Calculated properties

[r2SCAN] rhombohedral Sr₂CuRuO₆ (R-3): density = 6.10 g/cm³, cohesive energy = 4.97 eV/atom
[r2SCAN] orthorhombic barium metatitanate (Cmc2₁): density = 5.81 g/cm³, energy above competing phases = 6 meV/atom, cohesive energy = 6.45 eV/atom [experimental value: BaTiO3 (perovskite, P4mm): density 6 g/cm³ (approximate)]
[r2SCAN] TlCuTiTe3 (P21/m): density = 6.93 g/cm³, cohesive energy = 3.47 eV/atom
[r2SCAN+D4] orthorhombic SiH₃(NH₂) (Cmc2₁): density = 1.20 g/cm³